Simulation summary

| Formula | Space group | Functional | Volume [Å³/atom] |
|---|---|---|---|
| Y3RhPd2InSn2 | Amm2 | r2SCAN | 21 |
| TbMgGa | P-62m | r2SCAN+rVV10 | 22 |
| Co5Pd3 | Pmm2 | EAM (force field) | 13 |
| 2H-MoSe2 | - | rev-vdW-DF2 | 21 |
| cadmium iron oxide (Cd2Fe3O8) | C2, no. 5 | r2SCAN+U | 12 |
| In2Po5 | C2/m, no. 12 | r2SCAN+rVV10 | 37 |
| Er3CuGa2Al3 | P-62m | r2SCAN | 19 |
| GeC | P2_1/m, no. 11 | r2SCAN+rVV10 | 16 |